Simulation summary

hexagonal Rb<sub>2</sub>TiF<sub>6</sub> (rubidium hexafluorotitanate) [P6<sub>3</sub>mc] / DFT (r2SCAN) / largest component of the Pockels tensor: 0.75 pm/V / maximum n³r: 2.48 pm/V / highest n³r normalized by the relative permittivity in the field direction: 0.39 pm/V
monoclinic La<sub>6</sub>Ni<sub>3</sub>Cu [P2<sub>1</sub>/m] / DFT (r2SCAN) / magnetization M: 0.06 μ_B/atom
orthorhombic SrSn<sub>2</sub>O<sub>3</sub> [Pcca] / DD-RSH-CAM with spin-orbit coupling / calculated bandgap: 3.46 eV
monoclinic La<sub>2</sub>PdSn<sub>3</sub> [Cm] / DFT (r2SCAN) (remark: metallic, and in good metals electrons carry most of the heat) / B/G: 2.42 / longitudinal sound velocity: 3.74 km s⁻¹ / shear sound velocity: 1.93 km s⁻¹ / Debye velocity: 2.16 km s⁻¹ / Debye temperature T<sub>D</sub>: 215 K / theoretical minimum κ<sub>L</sub>: 0.47 W m⁻¹ K⁻¹
tetragonal Be<sub>8</sub>BC<sub>2</sub>N [P4/mmm] / hybrid DFT (HSE06) / calculated smallest direct gap: 0.13 eV
monoclinic Ba<sub>2</sub>Zr<sub>3</sub>O<sub>8</sub> [C2/m] / DFT (r2SCAN) / root-mean-square displacement of Ba along one axis at 0 K: 0.037 angstrom / root-mean-square displacement of Zr along one axis at 0 K: 0.035 angstrom / root-mean-square displacement of O along one axis at 0 K: 0.057 angstrom
tetragonal SrCo<sub>2</sub>V<sub>2</sub>O<sub>8</sub> (strontium cobalt vanadate) [I4<sub>1</sub>cd], calculated at 600 K / r²SCAN+U / cutoff frequency for 50% of the phonon heat transport in 100 nm grains: 49 cm⁻¹ / cutoff frequency for 90% of the phonon heat transport in 100 nm grains: 314 cm⁻¹
Y6AuAg5 [P2/m], (001) surface, 7.6 Å film / DFT (r2SCAN) / workfunction: 3.31 eV